Simulation summary

r²SCAN gives Sc6Ge2SiS3 [C2/m] a distance to the convex hull of 53 meV atom⁻¹, a cohesive energy per atom of 5.27 eV/atom, a total DOS at the Fermi energy of 0.22 per eV per atom, an unrenormalised electronic heat capacity coefficient of 6.2 mJ/(mol K²) and a density of 3.85 g/cm³.
PBEsol+DMFT predicts that VSSe [P3m1] has a Sommerfeld coefficient of 13.872 mJ/(mol K²).
r²SCAN predicts that AuIn2 with zinc occupying 3 out of 7 gold sites and tin occupying 4 out of 14 indium sites has a volumetric change from elements to compound of 3.32 %, a heat of formation (ΔH_form) of -0.146 eV/atom and a ΔE vs. competing phases of 0.032 eV/atom.
PBEsol+DMFT predicts that the (10-10) surface of Pt2PdSn6 [P-3m1] (3.9 Å film) has a Sommerfeld coefficient of 8.226 mJ/(mol K²).
r²SCAN predicts that Zn4CuPt2Ba [R-3m] has a distance to the convex hull of 92 meV atom⁻¹, a cohesive energy per atom of 3.33 eV/atom, a total DOS at the Fermi energy of 0.53 per eV per atom, an unrenormalised electronic heat capacity coefficient of 10.00 mJ/(mol K²), a density of 9.56 g/cm³ and a DFT+SOC formation energy of -0.417 eV/atom.
PBEsol gives hcp Ir [P63/mmc] a frequency of the lowest Γ-point optical mode (negative values denote imaginary frequencies) of 127.4 1/cm, a coefficient of linear expansion at 300 K averaged over the three principal axes of 6.356 ppm/K, an α⊥c(300 K) of 6.241 ppm/K, a CTE ∥ c at 300 K of 6.587 ppm/K, an overall Grueneisen parameter (T = 300 K) of 2.538 and an isobaric heat capacity at 300 K of 25.14 J/(mol K). In experiments on Ir (Fm-3m), the linear thermal expansion coefficient is 6.84 10⁻⁶/K (293 K), the linear thermal expansion coefficient is 6.4 10⁻⁶/K (298 K) and the Grüneisen parameter is 1.97. In experiments on Ir (fcc, Fm-3m), the linear thermal expansion coefficient is 6.58 10⁻⁶/K (290 to 373 K) and the heat capacity is 25 J/(mol K) (298 K).
r²SCAN predicts that RhGaSr3O6 [R-3c] has a vibrational entropy at 50 K of 14 J/(mol K), a vibrational entropy at 100 K of 64 J/(mol K), a vibrational entropy at 200 K of 166 J/(mol K), a vibrational entropy at 298 K of 249 J/(mol K), a vibrational entropy at 600 K of 420 J/(mol K) and a vibrational entropy at 1000 K of 557 J/(mol K).
r²SCAN gives lead hafnate (PbHfO3) [P2_1/m] a frequency of the lowest Γ-point optical mode (negative values denote imaginary frequencies) of 58.03 1/cm, a coefficient of linear expansion at 300 K averaged over the three principal axes of 8.736 ppm/K, an overall Grueneisen parameter (T = 300 K) of 0.997, an isobaric heat capacity at 300 K of 101.25 J/(mol K) and an entropy S at T = 298.15 K of 120.40 J/(mol K).
r²SCAN+rVV10 gives Sr(OH)2·H2O [Pmc2_1] a vibrational entropy at 50 K of 8.0 J/(mol K), a vibrational entropy at 100 K of 31.2 J/(mol K), a vibrational entropy at 200 K of 79.2 J/(mol K), a vibrational entropy at 298 K of 120.0 J/(mol K), a vibrational entropy at 600 K of 211.2 J/(mol K) and a vibrational entropy at 1000 K of 289.6 J/(mol K).
PBEsol+DMFT gives Cr2HfN [Cmmm] a Sommerfeld coefficient of 15.576 mJ/(mol K²).
r²SCAN gives Zn4B6O13 [I-43m] a constant-volume heat capacity at 50 K of 30 J/(mol K), a constant-volume heat capacity at 100 K of 101 J/(mol K), a constant-volume heat capacity at 200 K of 223 J/(mol K), a constant-volume heat capacity at 298 K of 317 J/(mol K), a constant-volume heat capacity at 600 K of 474 J/(mol K) and a constant-volume heat capacity at 1000 K of 531 J/(mol K).
r²SCAN gives Co3Fe5 [Imm2] a distance to the convex hull of 29 meV atom⁻¹, a cohesive energy per atom of 4.84 eV/atom, a total DOS at the Fermi energy of 0.36 per eV per atom, an unrenormalised electronic heat capacity coefficient of 6.80 mJ/(mol K²) and a density of 8.28 g/cm³.